We ran r2SCAN on PtCoO2 (R-3m) (-1.2% biaxial strain in the (0001) plane) and found that its lowest optical phonon at the zone centre (negative if imaginary) is 164.5 cm⁻¹.

In experiments on CrO3 (Ama2), the refractive index is 1.722 (film, at 248 nm) and the refractive index is 1.634 (film, at 193 nm). When orthorhombic chromic anhydride (CrO<sub>3</sub>) (Amm2, No. 38) is calculated with r2SCAN+rVV10 shifted to the HSE06 gap, the refractive index at 589 nm (along a) is 2.20, the refractive index at 589 nm (along b) is 2.46 and the refractive index at 589 nm (along c) is 2.06.

We ran PET-MAD-S 1.6+D3(BJ) (machine-learned potential) on monoclinic Fr<sub>2</sub>CsK<sub>3</sub>I<sub>6</sub> (C2/m, No. 12) and found that its lowest optical phonon at the zone centre (negative if imaginary) is 27.97 cm⁻¹.

We ran HSE06 on rhombohedral caesium hexafluorouranate(V) (CsUF<sub>6</sub>) (R-3, No. 148) and found that its sizes of the largest moments within atomic spheres (U) is 0.86 μB.

We ran r2SCAN+rVV10 on P41212 MgAs4(100) on P4/nmm SnO(001) and found that its work of separation is 0.26 J/m², its shortest distance across is 2.91 Å and its interface dipole is 0.45 eV.

When hexagonal SrPdAg<sub>4</sub> (P-6m2, No. 187) (-3% biaxial strain in the (10-10) plane) is calculated with HSE06, the volume is 20.7 Å³/atom.

We ran r2SCAN + SOC on tetragonal MnFe<sub>3</sub> (I4/mmm, No. 139) and found that its spin magnetisation is 2.70 T.

We ran r2SCAN shifted to the HSE06 gap on Mg4SiS6 (Cc) and found that its refractive index at 589 nm (at 28° from c) is 2.14, its refractive index at 589 nm (along b) is 2.15 and its refractive index at 589 nm (at 49° from a) is 2.15.